- ordered In₀.₂₅Al₀.₇₅Sb in P-43m, In-site vacancy (VIn): r2SCAN+rVV10 with HSE06 band edges free-to-bound emission linewidth at 300 K (electron capture in charge state -1) 0.22 eV
- HfOS in P2₁3, Hf-site vacancy (VHf): r2SCAN with HSE06 band edges (remark: further charges may be stable) free-to-bound emission linewidth at 300 K (electron capture in charge state -3) 0.46 eV
- MgSO4·H2O in C2/c, Cu on Mg's site: r2SCAN with HSE06 band edges emission bandwidth at 300 K for hole capture by a center of charge -1 0.81 eV
- orthorhombic LaYO₃, O-site vacancy (VO), Wyckoff 8d, x = 0.19, y = 0.57, z = 0.69: DD-RSH-CAM (remark: further charges may be stable) emission bandwidth at 300 K for hole capture by a center of charge +1 0.62 eV